DFT results

Calculations on TiSb2 (I4/mcm) with r2SCAN + spin-orbit coupling (remark: The undoped crystal's own electrons and holes change the coefficient by 10 μV/K or more up to 10²¹ per cm³ at 300 K, up to 10²¹ at 600 K and up to 10²¹ at 900 K, and the second set's often at heavier doping and lower temperature too. Those values, of which some even have their sign reversed, hang on the overlap, and on giving electrons and holes the same relaxation time. HSE06 gives these bands no gap) yield a conductivity-to-relaxation-time ratio (undoped, a direction, 300 K) of 46 ×10¹⁸ per Ω m s, a conductivity-to-relaxation-time ratio (undoped, a direction, 600 K) of 51 ×10¹⁸ per Ω m s, a conductivity-to-relaxation-time ratio (undoped, a direction, 900 K) of 59 ×10¹⁸ per Ω m s, a conductivity-to-relaxation-time ratio (undoped, c direction, 300 K) of 53 ×10¹⁸ per Ω m s, a conductivity-to-relaxation-time ratio (undoped, c direction, 600 K) of 55 ×10¹⁸ per Ω m s and a conductivity-to-relaxation-time ratio (undoped, c direction, 900 K) of 68 ×10¹⁸ per Ω m s.
Calculations on O(P) in CaP (P-62m) (4h position, fractional coordinates 1/3, 2/3, 0.2) with r2SCAN with HSE06 band edges yield an ε(-1/0) − E_v of 0.05 eV and an E_c − ε(-1/0) of 0.95 eV.